Computed values

At the DFT (r2SCAN) level, Ca₃LiSbO₆ [R-3c] shows an E_above_hull of 0.0 meV atom⁻¹, an atomisation energy per atom of 5.15 eV per atom, a ρ_calc of 4.16 g/cm³ and a spin-orbit-corrected formation energy per atom of -2.656 eV per atom.
At the DFT (r2SCAN) level, MgTeO₄ [P2₁/c] shows an O a-axis RMS displacement at 298 K of 0.073 Å, a b-axis RMS displacement of O at 298 K of 0.079 Å and a r.m.s. amplitude of thermal vibration of O along the c-axis at T = 298 K of 0.074 Å.